First-principles data

Hf10Ga6C (P-31m), neutral Ga interstitial, 34-atom cell
functional: r²SCAN+SOC
average DOS within approximately ±0.4 eV of the Fermi level: 0.628 states/eV per atom

Co4NiCu (P-6), Mn substituting for Cu, 1 in 6
functional: vdW-DF2
average DOS within approximately ±0.4 eV of the Fermi level: 1.131 states/eV per atom
DOS spin polarization near EF: -52.12 %
highest spin magnetic moment among all atomic sites: 2.489 Bohr magnetons

monoclinic NbTe2
functional: HSE06
average DOS within approximately ±0.4 eV of the Fermi level: 0.321 states/eV per atom

Ni2MgTe3 (P6322, no. 182), (0001)-plane biaxial strain: -1.6%
functional: PBEsol+SOC
average DOS within approximately ±0.4 eV of the Fermi level: 0.591 states/eV per atom
strain energy: 3.827 meV per atom
average in-plane stress (tensile positive): -1.826 GPa

In2AgMnSe4 (I-42m, no. 121), neutral antisite silver on the indium sublattice, simulation box of 32 atoms
functional: LDA
average DOS within approximately ±0.4 eV of the Fermi level: 0.242 states/eV per atom
DOS spin polarization near EF: -45.79 %
M_tot per cell: 18.86 Bohr magnetons
highest spin magnetic moment among all atomic sites: 4.282 Bohr magnetons

Ni4IrNb (F-43m, no. 216), neutral antisite nickel on the iridium sublattice, simulation box of 24 atoms
functional: AM05
average DOS within approximately ±0.4 eV of the Fermi level: 1.120 states/eV per atom

Ni6PdPt (P4/mmm, no. 123), manganese-on-palladium substitution, 1 of 4 replaced
functional: PBEsol
average DOS within approximately ±0.4 eV of the Fermi level: 1.473 states/eV per atom
DOS spin polarization near EF: -47.42 %
M_tot per cell: 21.31 Bohr magnetons
highest spin magnetic moment among all atomic sites: 3.207 Bohr magnetons

RuWHfC (P-6m2, no. 187), neutral carbon self-interstitial, simulation box of 32 atoms
functional: PBEsol
average DOS within approximately ±0.4 eV of the Fermi level: 0.519 states/eV per atom

GaAlV6 (P-4m2, no. 115), (001)-plane biaxial strain: -0.5%
functional: PBEsol
average DOS within approximately ±0.4 eV of the Fermi level: 1.444 states/eV per atom
DOS spin polarization near EF: -3.32 %
highest spin magnetic moment among all atomic sites: 0.172 Bohr magnetons
strain energy: 0.219 meV per atom
average in-plane stress (tensile positive): -0.546 GPa

W4C3Si (P63/mmc, no. 194), indium-on-silicon substitution, dopant: In, 16.7%
functional: HSE06
average DOS within approximately ±0.4 eV of the Fermi level: 0.385 states/eV per atom

Al4Au3Sr2Sb (P-4m2, no. 115)
functional: PBEsol
average DOS within approximately ±0.4 eV of the Fermi level: 0.434 states/eV per atom

Ga2Nb2ZrHf (P4/nmm, no. 129)
functional: MS2
average DOS within approximately ±0.4 eV of the Fermi level: 0.762 states/eV per atom